DFT results

Within PBEsol, TaW2Mo3 [P4/mmm] is found to have a near-Fermi-level density of states (DOS, window half-width ≈ 0.2 eV) of 0.483 states/eV per atom, a Voigt–Reuss–Hill shear modulus of 133.7 GPa, a Hill-averaged Young's modulus of 346.6 GPa, a c11 of 509.3 GPa, a c12 of 178.0 GPa and a c13 of 169.7 GPa.
Within r2SCAN+rVV10 with HSE06 band edges, F on the Se site (F_Se) in orthorhombic barium gallium selenide BaGa2Se4 [Cccm, orthorhombic] (at fractional coordinates (0.24, 0.91, 0), position 8l) is found to have an emission FWHM at 300 K for hole capture in charge state 0 of 0.56 eV.
Within r²SCAN, Ta3Co5B2 [P4/mbm] is found to have a DOS at E_F with SOC of 0.27 per eV per atom and a cohesive energy including spin-orbit coupling of 6.18 eV per atom.
AuBe5-type HfNi5 was studied in r²SCAN, where its average atomic basin volume of hafnium from Bader analysis equals 12.4 Å3 and its average atomic basin volume of nickel from Bader analysis equals 12.0 Å3.
orthorhombic AlBAsSb [Pmm2, orthorhombic] (ε_biax = +1% in the (001) plane) was studied in PBEsol (remark: without LO-TO splitting), where its top zone-centre optical mode equals 550 cm^-1.
Within PBEsol, tetragonal CsAuBr3 perovskite (ε_biax = -1.6% in the (001) plane) is found to have a cell volume per atom of 32 Å³/atom.
Within PBEsol, rhombohedral In4GaNSb4 [R3m, rhombohedral] (remark: without LO-TO splitting) is found to have a top zone-centre optical mode of 497 cm^-1.
Within PET-MAD-S 1.6 (machine-learned potential), monoclinic W2SiN [P2, monoclinic] is found to have a cell volume per atom of 13 Å³/atom.
Zr2Mo [Cmcm] was studied in r²SCAN, where its λ at the reflectance dip equals 410 nm and its dip reflectivity R_dip equals 51 %.
LiScGe [P4/nmm] was studied in r²SCAN, where its net magnetic moment μ equals 0.0 μB/atom.
Within r2SCAN+rVV10, melt-quenched amorphous Ta2O5-WO3-BaO-TiO2 (molar ratio 19.8:37.1:22.8:20.4) (remark: a learned potential made the glass) is found to have an average Z*(Ba) of 2.99 e, an average Z*(O) of -2.10 e, an average Z*(Ta) of 5.66 e, an average Z*(Ti) of 4.67 e and an average Z*(W) of 4.86 e.
Pd5Te [Cmmm] was studied in r²SCAN, where its cell volume per atom equals 16 Å³/atom.